Simulation summary

Li2CrF6 in P42/mnm, neutral Cr vacancy, 36-atom cell by DFT (r2SCAN) (remark: doubtful: the moment doesn't fit the electron count, so bands are partly filled on this k-mesh) → net spin moment of the cell 6.143 μB, largest spin moment on one atom 1.682 μB
Bi3Te2S in P-3m1, Ni substituting for Bi (next to 3 S), 1 in 18 by rVV10 (remark: doubtful: the moment doesn't fit the electron count, so bands are partly filled on this k-mesh) → net spin moment of the cell 1.649 μB, largest spin moment on one atom 1.121 μB
Ba$_3$NiO$_4$ in No. 167, Ir replacing Ni (Ir$_{\mathrm{Ni}}$), on 1 of 4 sublattice sites by DFT-PBEsol (remark: doubtful) → net spin moment of the cell 5 μB
willemite-II Si3N4 in I-43d, neutral Si vacancy, 28-atom cell by WC → net spin moment of the cell 4 μB, largest spin moment on one atom 0.585 μB
scheelite-type ZrSiO$_4$, As replacing Si (As$_{\mathrm{Si}}$), on 1 of 4 sublattice sites by DFT-PBEsol → net spin moment of the cell 1 μB, largest spin moment on one atom 0.180 μB
K2OsBr6 in I4/m, Ru substituting for Os, 1 in 4 by hybrid DFT (HSE06) → net spin moment of the cell 8 μB, largest spin moment on one atom 1.677 μB
Ba2Ag2AsSb in P-6m2, neutral As vacancy, 24-atom cell by r2SCAN+D4 (remark: doubtful: the moment doesn't fit the electron count, so bands are partly filled on this k-mesh) → net spin moment of the cell 0.556 μB, largest spin moment on one atom 0.023 μB
KNa$_2$P in No. 59, neutral F interstitial (F$_{\mathrm{i}}$), cell size N$_{atoms}$ = 32 by DFT-PBEsol (remark: doubtful) → net spin moment of the cell 0.216 μB, largest spin moment on one atom 0.054 μB
CrHfCN in No. 8, Mn replacing Cr (Mn$_{\mathrm{Cr}}$), on 1 of 8 sublattice sites by HISS (remark: doubtful) → net spin moment of the cell 1 μB
Mg$_2$SiO$_4$ in No. 36, Cr replacing Mg (Cr$_{\mathrm{Mg}}$) (4-fold site), on 1 of 12 sublattice sites by r2SCAN+rVV10 → net spin moment of the cell 4 μB, largest spin moment on one atom 3.226 μB
LiNbO3-type ZnSnO$_3$ in No. 161, C replacing O (C$_{\mathrm{O}}$), on 1 of 24 sublattice sites by DFT-PBEsol → net spin moment of the cell 2 μB, largest spin moment on one atom 0.945 μB
BaCaPb in Pnma, Bi substituting for Pb, 1 in 8 by DFT (r2SCAN) (remark: doubtful) → net spin moment of the cell 0.218 μB, largest spin moment on one atom 0.004 μB
AuPS$_2$, neutral P monovacancy (V$_{\mathrm{P}}$) in a sheet, cell size N$_{atoms}$ = 32 by DFT (r2SCAN) → net spin moment of the cell 1 μB, largest spin moment on one atom 0.215 μB
quartz (SiO$_2$) in No. 154, Sb replacing Si (Sb$_{\mathrm{Si}}$), 16.7% Sb-doped by DFT (r2SCAN) → net spin moment of the cell 1 μB, largest spin moment on one atom 0.234 μB
MoPO4 in Cmcm, Mn substituting for Mo, 1 in 8 by r2SCAN+rVV10 (remark: not the ground state) → net spin moment of the cell 25 μB, largest spin moment on one atom 4.274 μB
corundum-type In$_2$O$_3$ in No. 167, Au replacing In (Au$_{\mathrm{In}}$), 25% Au-doped by r2SCAN+D4 → net spin moment of the cell 2 μB, largest spin moment on one atom 0.890 μB
In$_2$Ga$_2$Al$_3$P$_7$ in No. 160, neutral Ga monovacancy (V$_{\mathrm{Ga}}$) (site 2 of 2), cell size N$_{atoms}$ = 42 by mBEEF (remark: doubtful: the moment doesn't fit the electron count, so bands are partly filled on this k-mesh) → net spin moment of the cell 2.111 μB, largest spin moment on one atom 0.300 μB
CsNbP$_2$O$_8$ in No. 12, neutral H interstitial (H$_{\mathrm{i}}$), cell size N$_{atoms}$ = 36 by LDA+U (remark: doubtful) → net spin moment of the cell 0.003 μB, largest spin moment on one atom 0.001 μB
CuBC$_4$N$_4$ in No. 215, Hg replacing Cu (Hg$_{\mathrm{Cu}}$), on 1 of 4 sublattice sites by TASK → net spin moment of the cell 0.996 μB, largest spin moment on one atom 0.515 μB
MoVSe2Te2 in P-6m2, Ga substituting for V, 1 in 4 by rev-vdW-DF2 (remark: doubtful) → net spin moment of the cell 3.502 μB